With PBEsol, we obtain for β-Nb2N a cell volume (Z = 3) of 118.7 Å³ and a volume per atom of 13.19 Å³.